Simulation summary

Formula	Space group	System	Method	Surface ionization potential (IP) [eV]
HfSe₂(0001)	R-3m, #166	-	r2SCAN+rVV10	5.88
Cs₂S(211)	I4/mcm, #140	-	r2SCAN+rVV10	2.30
BaPt2P3	P21/c	(001) surface	r2SCAN+rVV10	3.90
Al2PSb	R3m	(11-20) surface, 8.2 Å film	LDA	5.31
Sr₃CuIrO₆(11-1)	C2/c, #15	Sr-terminated, with Sr and 2 O beneath, from the bulk band edges	r²SCAN	2.29
LiBeP(101)	P4/nmm, #129	Li-terminated, with Be beneath, from the bulk band edges	HSE06	3.76
AlTiV₂O₆(10-14)	R3, #146	O-terminated, with 2 O beneath, from the bulk band edges	HSE06	5.10
YAgTe₂(101)	P-42₁m, #113	Te-terminated, with AgTe beneath, from the bulk band edges	HSE06	5.43